Crystal & Symmetry & Functional & Result \\
\hline
Pb$_3$CdSTe$_3$ & R3m & r2SCAN0 & volume of the unit cell (hexagonal axes, Z = 3) 733.7 Å³; volume per atom 30.57 Å³ \\
CaNi2O5 & Pmmn & PET-OMat-S (machine-learned potential) & unit cell volume 217.3 Å³; number of formula units Z 2; volume per atom 13.58 Å³ \\
ZrWO$_5$ & I4mm & PET-OMat-S (machine-learned potential) & unit-cell volume 282.1 Å³; number of atoms in the cell 14; volume per atom 20.15 Å³ \\
SnSi$_3$ & Pmma & PBEsol & unit cell volume 183.6 Å³; number of formula units Z 2; volume per atom 22.95 Å³ \\
Mn2Ni4InGa & R-3m & PET-OMat-S (machine-learned potential) & volume of the unit cell (hexagonal axes) 311.0 Å³; number of atoms in the cell 24 \\
Hf$_2$PdGe$_2$ & C2/m & r2SCAN & volume of the conventional unit cell (Z = 4) 349.6 Å³ \\
TiNbNi$_2$Al$_4$ & Pmm2 & PET-OMat-S (machine-learned potential) & cell volume V 116.8 Å³; number of formula units Z 1; volume per atom 14.60 Å³ \\
Zr$_2$CuGeSi$_3$ & Cmcm & r2SCAN & unit cell volume (28 atoms) 456.1 Å³ \\
Fe5Ir & Cmmm & PBEsol & cell volume V 141.1 Å³; number of atoms in the cell 12 \\
Ba$_3$GeS$_5$ & Pnma & r2SCAN+D3 & cell volume 987.8 Å³; number of atoms in the cell 36 \\
MgPd2Au & C2/m & PBEsol & unit cell volume (Z = 2) 124.0 Å³ \\
MgNiAl$_2$ & Cmcm & r2SCAN & unit cell volume (Z = 4) 248.8 Å³ \\
In$_3$AlO$_6$ & Cm & PBEsol & volume of the unit cell 242.8 Å³; number of formula units Z 2 \\
ZrMoN$_2$ & P3m1 & PBEsol & unit cell volume 52.94 Å³; number of atoms in the cell 4; volume per atom 13.24 Å³ \\
CaGa$_2$Si$_2$O$_8$ & P-3c1 & PBE & cell volume 358.2 Å³; number of formula units Z 2 \\
MgMoO$_4$ & I4$_1$/amd & PBEsol & volume of the unit cell 299.5 Å³; number of atoms in the cell 24 \\
Fe$_2$NiPd & Cmmm & HSE06 & cell volume (Z = 2) 103.9 Å³; volume per atom 12.99 Å³ \\
Pa$_6$CBr$_{15}$ & Im-3m & r2SCAN+rVV10 & cell volume V 1345 Å³; number of formula units Z 2 \\
Y$_2$O$_3$ & Pbcn & LAK & unit cell volume 289.5 Å³; number of atoms in the cell 20; volume per atom 14.48 Å³ \\
CsNbO3 & R3m & PBEsol & unit cell volume (hexagonal axes, Z = 3) 222.3 Å³ \\
monoclinic MgHgZn6SeSTe6 & Cm, #8 & HSE06 & unit cell volume 902.9 Å³; number of formula units Z 2; volume per atom 28.22 Å³ \\
PbCd$_3$Se$_2$Te$_2$ & Cm & PBEsol & unit-cell volume 509.9 Å³; number of formula units Z 2 \\
Sn$_3$SSe$_2$ & Immm & PBE & cell volume V (Z = 2) 322.0 Å³ \\
FeNbO$_4$ & I4$_1$md & r2SCAN & unit cell volume (Z = 4) 265.9 Å³; volume per atom 11.08 Å³ \\